Simulation summary

| Formula | Space group | Case | Functional | Remark | Result |
|---|---|---|---|---|---|
| CrPd3Au | C2/c | (001) surface, 4.5 Å film | PBEsol+DMFT | not the ground state | max. long-lived d moment (PM state) 4.450 μ_B; largest instantaneous d-shell moment m_inst 4.520 μ_B |
| zinc manganese titanium oxide (ZnMn2TiO6) | R3 | (0001)-plane biaxial strain: +1.5%, cell clamped out of plane | PBEsol+DMFT | - | max. long-lived d moment (PM state) 4.798 μ_B; largest instantaneous d-shell moment m_inst 4.819 μ_B |
| intermetallic Cr12FeRu2 | I4/m | - | PBEsol+DMFT | - | max. long-lived d moment (PM state) 1.011 μ_B; largest instantaneous d-shell moment m_inst 2.034 μ_B; quasiparticle mass enhancement 1.449 |
| intermetallic TiAg | Fd-3m | - | PBEsol+DMFT | - | max. long-lived d moment (PM state) 0.658 μ_B; largest instantaneous d-shell moment m_inst 1.802 μ_B; quasiparticle mass enhancement 1.482 |
| L12 CrPt3 | - | - | PBEsol+DMFT | - | max. long-lived d moment (PM state) 3.532 μ_B; largest instantaneous d-shell moment m_inst 3.772 μ_B |
| nickel zinc silicide (Ni3ZnSi2) | P6/mmm | - | PBEsol+DMFT | - | max. long-lived d moment (PM state) 0.040 μ_B; largest instantaneous d-shell moment m_inst 0.947 μ_B; quasiparticle mass enhancement 1.179 |
| intermetallic Co3AuSn2 | P-3m1 | (10-10) surface plane, 3.7 Å thick film | PBEsol+DMFT | - | max. long-lived d moment (PM state) 1.613 μ_B; largest instantaneous d-shell moment m_inst 1.869 μ_B; quasiparticle mass enhancement 5.931 |
| intermetallic Sc2NiGa | P4/mmm | - | PBEsol+DMFT | - | max. long-lived d moment (PM state) 0.092 μ_B; largest instantaneous d-shell moment m_inst 1.030 μ_B; quasiparticle mass enhancement 1.137 |
| NbCo2Pb | Fm-3m | - | PBEsol+DMFT | - | max. long-lived d moment (PM state) 0.601 μ_B; largest instantaneous d-shell moment m_inst 1.708 μ_B; quasiparticle mass enhancement 1.928 |
| intermetallic Ta6PdPt | Pm-3 | +1.6% uniaxial deformation along [111] | PBEsol+DMFT | - | max. long-lived d moment (PM state) 0.017 μ_B; largest instantaneous d-shell moment m_inst 0.887 μ_B; quasiparticle mass enhancement 1.004 |
| IrCo3 | Imm2 | - | PBEsol+DMFT | - | max. long-lived d moment (PM state) 0.642 μ_B; largest instantaneous d-shell moment m_inst 1.598 μ_B; quasiparticle mass enhancement 1.922 |
| intermetallic NbRu4Co3 | Cmm2 | under 1.5 GPa pressure | PBEsol+DMFT | - | max. long-lived d moment (PM state) 0.340 μ_B; largest instantaneous d-shell moment m_inst 1.719 μ_B; quasiparticle mass enhancement 1.438 |